Task: estimate the DFT-PBEsol result for CaRu2SO5 [Cm].
Answer: unit cell volume (Z = 2) 240.9 Å³

Q: What does DFT-r2SCAN give for Ga2SeS [P63mc]?
A: The unit cell volume is 192.8 Å³ and the number of formula units Z is 2.

Q: What does DFT-r2SCAN give for SnCaHf2O6 [Amm2]?
A: The unit cell volume is 281.0 Å³ and the number of formula units Z is 2.

Task: estimate the DFT-PBEsol result for GaTaCGe [P3m1].
Answer: unit cell volume 126.4 Å³, number of formula units Z 2 and volume per atom 15.80 Å³

Q: What does r2SCAN+U+rVV10 give for NaVBr3 [R3c]?
A: The unit cell volume (hexagonal axes) is 775.5 Å³ and the number of formula units Z is 6.

Task: estimate the r2SCAN+rVV10 result for Pb4GeTeS4 [R3m].
Answer: unit cell volume (hexagonal axes, 30 atoms) 792.9 Å³

Q: What does DFT-r2SCAN give for Sc6Co8Ni8Si7 [Fm-3m]?
A: The unit cell volume is 1471 Å³ and the number of formula units Z is 4.

Q: What does DFT-r2SCAN give for Fe4Pt2Pd3 [C2/m]?
A: The unit cell volume is 251.1 Å³, the number of formula units Z is 2 and the volume per atom is 13.95 Å³.